When TiRu3 (Imm2) is calculated with PBEsol, the calculated band gap is 0.0 eV.
When BF2 (P21/c) (at 1 GPa) is calculated with HSE06+D3, the calculated band gap is 6.8 eV.
When the (001) surface of Ir2Pt (Cmcm) (9.6 Å film) is calculated with HSE06, the calculated band gap is 0.0 eV.
We ran r²SCAN on NiPdIO6 (P42nm) and found that its calculated band gap is 0.0 eV.
When Al5 Cu1 Hf1 (No. 123) is calculated with HSE06, the calculated band gap is 0.0 eV.
When Ti3Si2GeN8 (Cm) (at 10 GPa) is calculated with evGW0@r2SCAN, the calculated band gap is 2.1 eV.
When Ti4AlN3 (P63/mmc) (+3.6% shear strain between [1-100] and [11-20]) is calculated with HISS, the calculated band gap is 0.0 eV. Experimentally, unstrained Ti4AlN3 (P63/mmc) has a band gap of 0 eV (a metal, no gap).
When ordered Mg0.25Cd0.25Zn0.5Te0.25S0.75 (No. 8) is calculated with DD-RSH-CAM, the calculated band gap is 2.6 eV.
When a (010) slab of Au1 K1 Se1 (No. 63) (film 4.1 angstroms in thickness) is calculated with HSE06, the calculated band gap is 2.7 eV.
We ran HSEsol on ScSbSe3 (P21/m) and found that its calculated band gap is 1.1 eV.
When C2 In1 Ta4 (No. 63) is calculated with r²SCAN, the calculated band gap is 0.0 eV.
We ran r2SCAN+D3(BJ) on Hf1 S1 Se7 Sn3 (No. 156) and found that its calculated band gap is 0.8 eV.
When Bi1 Cs3 O3 (No. 198) is calculated with HSE06, the calculated band gap is 4.3 eV.
We ran HSE06 on RuTe8Cl2 (C2/c) and found that its calculated band gap is 0.7 eV.
We ran r²SCAN on Ag3 Hf1 O5 Rh1 (No. 9) and found that its calculated band gap is 1.3 eV.
When Ba1 Hf1 La2 O6 (No. 146) is calculated with HSE06, the calculated band gap is 5.3 eV.